DFT results

At the DFT-r2SCAN level, Ba2TmCu3O6 (P4/mmm) shows an electron density of states mass of 2.4 m_e, an effective density of conduction states at 300 K of 9.2e+19 per cm³, a distance to the next conduction band of its spin of 0.00 eV, a hole mass of 3.1 m_e, a hole density of states mass of 9.1 m_e and an effective density of valence states at 300 K of 6.9e+20 per cm³.
According to r2SCAN+rVV10, RbDyMgTe3 (Cmcm) has an electron density of states mass of 0.65 m_e, an effective density of conduction states at 300 K of 1.3e+19 per cm³, a distance to the next conduction band of 0.21 eV, a hole mass of 0.57 m_e, a hole density of states mass of 0.88 m_e and an effective density of valence states at 300 K of 2.1e+19 per cm³.
According to DFT-r2SCAN, Ba2DyOsO6 (Fm-3m) has an electron density of states mass of 1.5 m_e, an effective density of conduction states at 300 K of 4.6e+19 per cm³, a distance to the next conduction band of its spin of 0.63 eV, a hole mass of 2.1 m_e, a hole density of states mass of 3.2 m_e and an effective density of valence states at 300 K of 1.4e+20 per cm³.
At the DFT-r2SCAN level, Ra2YbSbO6 (Fm-3m) shows an electron density of states mass of 8.5 m_e, an effective density of conduction states at 300 K of 6.3e+20 per cm³, a distance to the next conduction band of its spin of 3.41 eV, a hole mass of 4.0 m_e, a hole density of states mass of 5.1 m_e and an effective density of valence states at 300 K of 2.9e+20 per cm³.
According to r2SCAN+rVV10, Cs2GeSe2S (C2/m) has an electron density of states mass of 2.2 m_e, an effective density of conduction states at 300 K of 8.2e+19 per cm³, a distance to the next conduction band of 0.32 eV, a hole mass of 2.3 m_e, a hole density of states mass of 2.8 m_e and an effective density of valence states at 300 K of 1.2e+20 per cm³.
At the DFT-r2SCAN level, CdSiAsP (Cc) shows an electron density of states mass of 0.39 m_e, an effective density of conduction states at 300 K of 6e+18 per cm³, a distance to the next conduction band of 0.27 eV, a hole mass of 0.33 m_e, a hole density of states mass of 0.37 m_e and an effective density of valence states at 300 K of 5.7e+18 per cm³.
At the r2SCAN+rVV10 level, CsAs2S4 (P-1) shows an electron density of states mass of 1.4 m_e, an effective density of conduction states at 300 K of 4.3e+19 per cm³, a distance to the next conduction band of 0.12 eV, a hole mass of 1.9 m_e, a hole density of states mass of 3.5 m_e and an effective density of valence states at 300 K of 1.7e+20 per cm³.
According to r2SCAN+rVV10, TlCuPtCl6 (P312) has an electron density of states mass of 2.0 m_e, an effective density of conduction states at 300 K of 6.9e+19 per cm³, a distance to the next conduction band of 0.42 eV, a hole mass of 5.1 m_e, a hole density of states mass of 6.1 m_e and an effective density of valence states at 300 K of 3.8e+20 per cm³.
At the DFT-r2SCAN level, Ca2(CO3)F2 (Pbcn) shows an electron density of states mass of 6.2 m_e, an effective density of conduction states at 300 K of 3.9e+20 per cm³, a distance to the next conduction band of 0.00 eV, a hole mass of 43 m_e, a hole density of states mass of 29 m_e and an effective density of valence states at 300 K of 3.9e+21 per cm³.
According to DFT-r2SCAN, TlNbTeO6 (Ima2) has an electron density of states mass of 1.5 m_e, an effective density of conduction states at 300 K of 4.6e+19 per cm³, a distance to the next conduction band of 1.20 eV, a hole mass of 3.0 m_e, a hole density of states mass of 5.8 m_e and an effective density of valence states at 300 K of 3.5e+20 per cm³.
At the r2SCAN+U+rVV10 level, KSrMnCl5 (C2/c) shows an electron density of states mass of 0.29 m_e, an effective density of conduction states at 300 K of 3.9e+18 per cm³, a distance to the next conduction band of its spin of 1.43 eV, a distance to the conduction bottom of the other spin of 0.25 eV, a hole mass of 3.9 m_e and a hole density of states mass of 2.1 m_e.
According to DFT-r2SCAN, BaCaBe2(BO3)2F2 (P-3c1) has an electron density of states mass of 0.58 m_e, an effective density of conduction states at 300 K of 1.1e+19 per cm³, a distance to the next conduction band of 0.44 eV, a hole mass of 3.7 m_e, a hole density of states mass of 8.9 m_e and an effective density of valence states at 300 K of 6.7e+20 per cm³.